DFT results

We ran r²SCAN on ordered NbSI0.5Cl0.5 (Imm2) and found that its DOS effective mass md* of the conduction band is 2.5 mₑ, its effective conduction band density of states (300 K) is 1e+20 cm⁻³, its splitting between the lowest and second-lowest conduction bands is 0.32 eV, its mh is 2.5 mₑ, its density of states effective mass of holes is 2.6 mₑ and its valence band effective density of states Nv at 300 K is 1.1e+20 cm⁻³.
We ran r2SCAN+rVV10 on Ga2S2Te (I41md) and found that its DOS effective mass md* of the conduction band is 1.1 mₑ, its effective conduction band density of states (300 K) is 2.8e+19 cm⁻³, its splitting between the lowest and second-lowest conduction bands is 0.81 eV, its mh is 2.3 mₑ, its density of states effective mass of holes is 7.4 mₑ and its valence band effective density of states Nv at 300 K is 5e+20 cm⁻³.
When CsGaCr2O8 (P-3m1) is calculated with r²SCAN, the DOS effective mass md* of the conduction band is 12 mₑ, the effective conduction band density of states (300 K) is 1.1e+21 cm⁻³, the splitting between the lowest and second-lowest conduction bands is 0.00 eV, the mh is 2.8 mₑ, the density of states effective mass of holes is 4.5 mₑ and the valence band effective density of states Nv at 300 K is 2.4e+20 cm⁻³.
We ran r2SCAN+rVV10 on FrGaSe2 (C2/c) and found that its DOS effective mass md* of the conduction band is 1.8 mₑ, its effective conduction band density of states (300 K) is 5.8e+19 cm⁻³, its splitting between the lowest and second-lowest conduction bands is 0.29 eV, its mh is 2.2 mₑ, its density of states effective mass of holes is 3.6 mₑ and its valence band effective density of states Nv at 300 K is 1.7e+20 cm⁻³.
When As2CaMg2 (P-3m1) is calculated with r²SCAN, the DOS effective mass md* of the conduction band is 1.6 mₑ, the effective conduction band density of states (300 K) is 5.2e+19 cm⁻³, the splitting between the lowest and second-lowest conduction bands is 1.09 eV, the mh is 0.43 mₑ, the density of states effective mass of holes is 0.56 mₑ and the valence band effective density of states Nv at 300 K is 1.1e+19 cm⁻³.
When K3SrMg2Cl9 (P-3m1) is calculated with r2SCAN+rVV10, the DOS effective mass md* of the conduction band is 0.45 mₑ, the effective conduction band density of states (300 K) is 7.7e+18 cm⁻³, the splitting between the lowest and second-lowest conduction bands is 0.81 eV, the mh is 2.3 mₑ, the density of states effective mass of holes is 8.3 mₑ and the valence band effective density of states Nv at 300 K is 6e+20 cm⁻³.
We ran r2SCAN+U on FeMnNa2O4 (P2/m) and found that its DOS effective mass md* of the conduction band is 1.9 mₑ, its effective conduction band density of states (300 K) is 6.5e+19 cm⁻³, its energy separation to the next conduction band of the same spin is 0.38 eV, its mh is 1.5 mₑ, its density of states effective mass of holes is 2.7 mₑ and its valence band effective density of states Nv at 300 K is 1.1e+20 cm⁻³.
We ran r2SCAN+rVV10 on Br6InRb5 (C2/m) and found that its DOS effective mass md* of the conduction band is 1.0 mₑ, its effective conduction band density of states (300 K) is 2.7e+19 cm⁻³, its splitting between the lowest and second-lowest conduction bands is 0.40 eV, its mh is 6.6 mₑ, its density of states effective mass of holes is 8.6 mₑ and its valence band effective density of states Nv at 300 K is 6.3e+20 cm⁻³.
When BaNpO6V (P312) is calculated with r²SCAN, the DOS effective mass md* of the conduction band is 4.7 mₑ, the effective conduction band density of states (300 K) is 2.6e+20 cm⁻³, the energy separation to the next conduction band of the same spin is 0.01 eV, the spin splitting between the conduction band edges is 0.52 eV, the mh is 2.5 mₑ and the density of states effective mass of holes is 1.6 mₑ.
We ran r2SCAN+rVV10 on C18H10Cl2N2O (P-1) and found that its DOS effective mass md* of the conduction band is 8.8 mₑ, its effective conduction band density of states (300 K) is 6.5e+20 cm⁻³, its splitting between the lowest and second-lowest conduction bands is 0.02 eV, its mh is 18 mₑ, its density of states effective mass of holes is 8.2 mₑ and its valence band effective density of states Nv at 300 K is 5.9e+20 cm⁻³.
When Be2F8RbRh (R-3m) is calculated with r²SCAN, the DOS effective mass md* of the conduction band is 22 mₑ, the effective conduction band density of states (300 K) is 2.7e+21 cm⁻³, the splitting between the lowest and second-lowest conduction bands is 0.01 eV, the mh is 10 mₑ, the density of states effective mass of holes is 30 mₑ and the valence band effective density of states Nv at 300 K is 4.1e+21 cm⁻³.
When I2Pb (P63mc) is calculated with r2SCAN+rVV10, the DOS effective mass md* of the conduction band is 0.47 mₑ, the effective conduction band density of states (300 K) is 8.2e+18 cm⁻³, the splitting between the lowest and second-lowest conduction bands is 0.00 eV, the mh is 1.1 mₑ, the density of states effective mass of holes is 1.1 mₑ and the valence band effective density of states Nv at 300 K is 2.8e+19 cm⁻³.
We ran r²SCAN on LaO12P2STa (Cc) and found that its DOS effective mass md* of the conduction band is 6.2 mₑ, its effective conduction band density of states (300 K) is 3.9e+20 cm⁻³, its splitting between the lowest and second-lowest conduction bands is 0.10 eV, its mh is 5.0 mₑ, its density of states effective mass of holes is 6.2 mₑ and its valence band effective density of states Nv at 300 K is 3.9e+20 cm⁻³.
When O5Pb2Ru (I4mm) is calculated with r2SCAN+rVV10, the DOS effective mass md* of the conduction band is 8.4 mₑ, the effective conduction band density of states (300 K) is 6.1e+20 cm⁻³, the splitting between the lowest and second-lowest conduction bands is 0.00 eV, the mh is 4.0 mₑ, the density of states effective mass of holes is 3.6 mₑ and the valence band effective density of states Nv at 300 K is 1.7e+20 cm⁻³.
We ran r²SCAN on NaLi2Np3Se6 (C2/m) and found that its DOS effective mass md* of the conduction band is 0.59 mₑ, its effective conduction band density of states (300 K) is 1.1e+19 cm⁻³, its energy separation to the next conduction band of the same spin is 0.36 eV, its spin splitting between the conduction band edges is 0.19 eV, its mh is 0.84 mₑ and its density of states effective mass of holes is 2.2 mₑ.
When Br6InPbTm (P-31c) is calculated with r2SCAN+rVV10, the DOS effective mass md* of the conduction band is 1.1 mₑ, the effective conduction band density of states (300 K) is 3e+19 cm⁻³, the splitting between the lowest and second-lowest conduction bands is 0.00 eV, the mh is 1.8 mₑ, the density of states effective mass of holes is 2.3 mₑ and the valence band effective density of states Nv at 300 K is 8.7e+19 cm⁻³.